First-principles data

K<sub>2</sub>ScSb<sub>3</sub>Se<sub>4</sub> (R-3m, #166) | r²SCAN+rVV10 | unit cell volume (hexagonal axes): 834.3 Å³ | number of atoms in the cell: 30
SrAu<sub>5</sub> (P6/mmm, #191) | r2SCAN | volume of the conventional unit cell (6 atoms): 128.2 Å³
Cd3HgZn2Te3Se3 (Cm) | HSEsol | unit cell volume: 692.7 Å³ | number of formula units Z: 2 | volume per atom: 28.86 Å³
TaNbC<sub>2</sub> (R-3m, #166) | PBEsol | unit cell volume (hexagonal axes): 131.8 Å³ | number of formula units Z: 3
YTlGeBr<sub>6</sub> (P312, #149) | PBEsol | cell volume V: 312.3 Å³ | number of atoms in the cell: 9
Y<sub>6</sub>ScInN<sub>8</sub> (C2/m, #12) | SevenNet-l3i5+D3(BJ) (machine-learned potential) | unit cell volume: 444.3 Å³ | number of formula units Z: 2
demicheleite-(Cl) (bismuth sulfochloride) (Pnma, #62) | PBE (remark: it relaxed far from the starting structure) | conventional cell volume (12 atoms): 359.6 Å³
TiTaRu<sub>2</sub> (P2/m, #10) | r²SCAN+rVV10 | unit cell volume (4 atoms): 61.81 Å³
Au<sub>2</sub>Hf<sub>3</sub>Zr<sub>4</sub>N<sub>6</sub> (I4mm, #107) | r2SCAN | unit-cell volume (30 atoms): 424.8 Å³
Ir<sub>2</sub>Ni (Immm, #71) | LDA | conventional cell volume (6 atoms): 75.58 Å³
NaSn<sub>2</sub>SbS<sub>4</sub> (Cm, #8) | r2SCAN | cell volume V (Z = 2): 406.6 Å³ | volume per atom: 25.41 Å³
In<sub>2</sub>GaAlSb<sub>4</sub> (I-42m, #121) | PET-MAD-S 1.6 (machine-learned potential) | unit cell volume (16 atoms): 512.5 Å³ | volume per atom: 32.03 Å³
Nb<sub>2</sub>In (I4/mmm, #139) | HISS | cell volume V: 114.6 Å³ | number of atoms in the cell: 6
layered hexagonal MgMoN<sub>2</sub> | SevenNet-0 (machine-learned potential) | cell volume V (8 atoms): 78.94 Å³ | volume per atom: 9.867 Å³
calcite CaCO3 (R-3c) | PBE+D3(BJ) | unit cell volume (hexagonal axes): 371.6 Å³ | number of formula units Z: 6
GeF<sub>3</sub> (Fm-3m, #225) | SCAN+rVV10 | volume of the unit cell (32 atoms): 516.3 Å³ | volume per atom: 16.14 Å³
Hf3AuN (Cmcm) | r2SCAN | volume of the conventional unit cell (20 atoms): 336.8 Å³
Hg<sub>3</sub>SnS<sub>4</sub> (Cmmm, #65) | PBE | unit cell volume (Z = 2): 360.5 Å³ | volume per atom: 22.53 Å³
hafnium nitride (P6<sub>3</sub>/mmc, #194) | PET-MAD-S 1.6 (machine-learned potential) | unit-cell volume (Z = 2): 47.98 Å³ | volume per atom: 11.99 Å³
Mn<sub>3</sub>AlC (Pm-3m, #221) | r2SCAN | unit-cell volume: 62.00 Å³ | number of atoms in the cell: 5
SrNiCuSi (P6<sub>3</sub>mc, #186) | r2SCAN | unit cell volume: 151.0 Å³ | number of atoms in the cell: 8
strontium metatantalate (P-31m, #162) | r2SCAN | cell volume (Z = 1): 129.8 Å³
V<sub>6</sub>Ga<sub>2</sub>C (Immm, #71) | HSE06 | unit cell volume (18 atoms): 226.1 Å³
Zn<sub>3</sub>CdCl<sub>6</sub>Br<sub>2</sub> (P3m1, #156) | PBE+D3(BJ) | unit cell volume: 278.2 Å³ | number of formula units Z: 1 | volume per atom: 23.19 Å³